Calculated properties

With DFT-r2SCAN, we obtain for MgMnGe (space group P4/nmm) a cell volume of 105.2 Å³, a number of atoms in the cell of 6 and a volume per atom of 17.54 Å³.

With r2SCAN+rVV10, we obtain for MnS2 (space group Fd-3m) a cell volume of 871.2 Å³ and a number of atoms in the cell of 48.